First-principles data

sapphire (aluminum(III) oxide), defect pair of a substitutional calcium impurity at the aluminum site and a substitutional nitrogen impurity at the oxygen site (Ca_Al–N_O)
functional: PBE0
remark: Ca_Al–N_O(+4) can rearrange into a lower defect; Ca_Al–N_O(+4) may not be converged; the host may rearrange around Ca_Al–N_O(+2); the host may rearrange around Ca_Al–N_O(+4)
transition level ε(4+/2+) measured from the VBM: 0.81 eV

rhombohedral La₂MgNiO₆ (No. 148), magnesium antisite on the nickel site (Mg_Ni)
functional: r2SCAN with HSE06 band edges
remark: further charges may be stable
transition level ε(-/2-) measured from the VBM: 1.02 eV
transition level ε(-/2-) measured down from the CBM: 1.65 eV

tetragonal KNaNdTaO₅ (No. 129), potassium monovacancy (V_K)
functional: DFT-HSE06
remark: further charges may be stable; 4f levels left out
transition level ε(0/-) measured from the VBM: 0.68 eV
transition level ε(0/-) measured down from the CBM: 4.29 eV

polar orthorhombic hafnium(IV) oxide (No. 29), defect pair of a substitutional silicon impurity at the hafnium site and a substitutional titanium impurity at the hafnium site (Si_Hf–Ti_Hf)
functional: DFT-HSE06
remark: the host may rearrange around Si_Hf–Ti_Hf(+2)
transition level ε(2+/+) measured from the VBM: 0.61 eV
transition level ε(2+/+) measured down from the CBM: 5.48 eV